DFT results

r2SCAN, harmonic, at constant volume run on GeS2 (germanium disulphide) (I-42d, No. 122) finished: harmonic heat capacity at 298 K by r2SCAN = 65.7 J/(mol K); vs experiment: GeS2 (phase not stated): heat capacity 15.702 cal/(mol K) (298 K)
r2SCAN, harmonic, at constant volume run on magnesium zinc selenide MgZn2Se3 (Cc, No. 9) finished: harmonic heat capacity at 298 K by r2SCAN = 140.4 J/(mol K)
r2SCAN, harmonic, at constant volume run on LuZn11 (Pm-3m) finished: harmonic heat capacity at 298 K by r2SCAN = 287 J/(mol K)
r2SCAN+rVV10, harmonic, at constant volume run on monazite-type CaSO4 (P21/c) finished: harmonic heat capacity at 298 K by r2SCAN = 97.8 J/(mol K); vs experiment: CaSO4 (Cmcm): heat capacity 99.7 J/(mol K) (298 K, anhydrous)
r2SCAN+rVV10, harmonic, at constant volume run on Ag2ZnI4 (Fd-3m), element: Ag finished: harmonic heat capacity at 298 K by r2SCAN = 172.2 J/(mol K)
r2SCAN, harmonic, at constant volume run on B7AsO12 (P21/c, No. 14) finished: harmonic heat capacity at 298 K by r2SCAN = 260 J/(mol K)
r2SCAN, harmonic, at constant volume run on Ca3Ga3Al intermetallic (Imm2, No. 44) finished: harmonic heat capacity at 298 K by r2SCAN = 165.9 J/(mol K)
r2SCAN, harmonic, at constant volume run on scandium tantalum nitride Sc3TaN4 (P63/mmc, No. 194) finished: harmonic heat capacity at 298 K by r2SCAN = 145.6 J/(mol K)
r2SCAN, harmonic, at constant volume run on lanthanum nickel germanide LaNiGe3 (Cmmm, No. 65) finished: harmonic heat capacity at 298 K by r2SCAN = 118.5 J/(mol K)
r2SCAN, harmonic, at constant volume run on francium cesium hydride Fr2CsH3 (P-3m1, No. 164) finished: harmonic heat capacity at 298 K by r2SCAN = 121.8 J/(mol K)
r2SCAN+rVV10, harmonic, at constant volume run on HgCd2Te2Se (Cmc21, No. 36) finished: harmonic heat capacity at 298 K by r2SCAN = 145.8 J/(mol K)
r2SCAN, harmonic, at constant volume run on CsBaBi2Nb3O12 (R32, No. 155) finished: harmonic heat capacity at 298 K by r2SCAN = 378 J/(mol K)
r2SCAN, harmonic, at constant volume run on Co2Al9 intermetallic (P21/c, No. 14) finished: harmonic heat capacity at 298 K by r2SCAN = 240 J/(mol K)
r2SCAN, harmonic, at constant volume run on RbF (Pm-3m) finished: harmonic heat capacity at 298 K by r2SCAN = 48.0 J/(mol K); vs experiment: RbF (rock-salt, Fm-3m): heat capacity 50.67 J/(mol K) (298 K)
r2SCAN+rVV10, harmonic, at constant volume run on ZnBe3Te4 (P3m1) finished: harmonic heat capacity at 298 K by r2SCAN = 172.8 J/(mol K)
r2SCAN+rVV10, harmonic, at constant volume run on LiTlBa2Te3 (Cmce) finished: harmonic heat capacity at 298 K by r2SCAN = 169.4 J/(mol K)